r2SCAN gives tetragonal Sc8Ta (I4/mmm, No. 139) a cell volume V of 428.6 Å³, a number of atoms in the cell of 18 and a volume per atom of 23.81 Å³.
r2SCAN+rVV10 predicts that tetragonal IrNiCu4 (P4/mmm, No. 123) has a cell volume V (6 atoms) of 70.20 Å³ and a volume per atom of 11.70 Å³.
PBE predicts that hexagonal BiGaO3 (P63/mmc, No. 194) has a cell volume V of 139.5 Å³ and a number of atoms in the cell of 10.
optB86b-vdW predicts that trigonal MoTeS (P-3m1, No. 164) has a cell volume V of 130.6 Å³ and a number of atoms in the cell of 6.
HSE06 predicts that tetragonal CaInPd2 (P4/mmm, No. 123) has a cell volume V of 76.76 Å³, a number of atoms in the cell of 4 and a volume per atom of 19.19 Å³.
r2SCAN gives monoclinic Ga2IrO5 (C2/c, No. 15) a cell volume V (Z = 20) of 1597 Å³.
SG4 predicts that Ti2InN (R3m) has a cell volume V (hexagonal axes, 12 atoms) of 168.5 Å³ and a volume per atom of 14.04 Å³.
PBEsol predicts that orthorhombic SrCuOS (Pmmm, No. 47) has a cell volume V of 70.88 Å³ and a number of atoms in the cell of 4.
PBEsol gives tetragonal Zr2Nb2In (P4/nmm, No. 129) a cell volume V (10 atoms) of 201.3 Å³ and a volume per atom of 20.13 Å³.
LDA predicts that monoclinic ZnAsS3 (C2/m, No. 12) has a cell volume V of 391.2 Å³ and a number of atoms in the cell of 20.
LDA gives orthorhombic Pb3ZnSTe3 (Amm2, No. 38) a cell volume V of 475.5 Å³, a number of atoms in the cell of 16 and a volume per atom of 29.72 Å³.
r2SCAN+U gives monoclinic RbGaCrF4 (Cm, No. 8) a cell volume V of 261.8 Å³ and a number of formula units Z of 2.
r2SCAN+rVV10 predicts that orthorhombic Sc11Ni4Cu9 (Cmmm, No. 65) has a cell volume V of 771.4 Å³ and a number of formula units Z of 2.
r2SCAN+U+rVV10 gives triclinic Cu(BF4)F (P-1, No. 2) a cell volume V (Z = 2) of 161.8 Å³ and a volume per atom of 11.56 Å³.
PBEsol predicts that tetragonal Sn4C3Ge (P-4m2, No. 115) has a cell volume V (8 atoms) of 148.7 Å³.
PBEsol predicts that tetragonal LaNi2P2 (I4/mmm, No. 139) has a cell volume V of 149.1 Å³ and a number of atoms in the cell of 10.
HISS gives monoclinic LaSeO3Cl (P21/m, No. 11) a cell volume V of 280.3 Å³ and a number of atoms in the cell of 12.
r2SCAN gives CoCr3S6 (R3) a cell volume V (hexagonal axes, 30 atoms) of 489.0 Å³.
r2SCANh gives tetragonal VMoO5 (P4/n, No. 85) a cell volume V (Z = 2) of 187.9 Å³ and a volume per atom of 13.42 Å³.
PBEsol predicts that tetragonal CaRu2Al2B (P4/mmm, No. 123) has a cell volume V (Z = 1) of 95.46 Å³.
PBEsol gives cubic Mn2FeSi (F-43m, No. 216) (remark: doubtful) a cell volume V of 171.2 Å³, a number of atoms in the cell of 16 and a volume per atom of 10.70 Å³.
rev-vdW-DF2 gives IrSn2 (Fm-3m) a cell volume V of 272.8 Å³ and a number of formula units Z of 4.
r2SCAN+rVV10 predicts that orthorhombic SrCaAgTe3 (Cmcm, No. 63) has a cell volume V of 742.3 Å³ and a number of atoms in the cell of 24.
PBEsol gives Mg2ZrPd (P4/mmm) a cell volume V of 74.27 Å³ and a number of formula units Z of 1.